{"compound": "V6AlP", "space_group": "Pm-3", "method": "r2SCAN meta-GGA", "intensity reflection coefficient at 450 nm [%]": 58, "intensity reflection coefficient at 550 nm [%]": 58, "intensity reflection coefficient at 633 nm [%]": 60, "intensity reflection coefficient at 650 nm [%]": 60}
{"compound": "Ba3Ga2Sn4", "space_group": "C2/m", "method": "r2SCAN meta-GGA", "intensity reflection coefficient at 450 nm [%]": 46, "intensity reflection coefficient at 550 nm [%]": 43, "intensity reflection coefficient at 633 nm [%]": 43, "intensity reflection coefficient at 650 nm [%]": 43}